DFT results

According to r2SCAN+rVV10, rhombohedral B2 Bi1 S6 Sc1 (R-3) has a total magnetic moment of 0.00 μB/formula unit. At the DFT-r2SCAN level, tetragonal Be1 Cu2 Sn1 Te4 (I-4) shows a magnetic moment per formula unit of 0.00 μB. According to DFT-PBE, SrCaPt (F-43m) has a net moment of 0.00 μB per formula unit. At the DFT-PBE level, rhombohedral K1 Te2 V1 (R3m) (remark: another spin order may be lower) shows a total spin moment of 2.01 μB per formula unit. At the r2SCAN+rVV10 level, trigonal Mg1 O6 Sb2 (P-31m) shows a net moment per formula unit of 0.00 μB. At the DFT-r2SCAN level, tetragonal Ga3 La2 Pd5 (P-4m2) shows a net moment of 0.00 μB per formula unit. According to DFT-r2SCAN, orthorhombic Cu1 Li2 P1 Si1 (Imm2) has a magnetic moment per formula unit of 0.00 μB. At the BEEF-vdW level, Heusler Co₂FeSi shows a total spin moment of 5.53 μB per formula unit. According to DFT-r2SCAN, orthorhombic F2 O4 Sb1 Ta1 (I2₁2₁2₁) has a magnetic moment of 0.00 μB per formula unit. According to DFT-r2SCAN, triclinic As1 Ni1 O3 (P1) has a magnetic moment per formula unit of 0.00 μB. At the DFT-r2SCAN level, tetragonal O5 Ta1 V1 (P4/n) shows a total magnetic moment of 0.00 μB per formula unit. At the DFT-r2SCAN level, TlHg2GaSe4 (I222) shows a total spin moment per formula unit of 0.00 μB.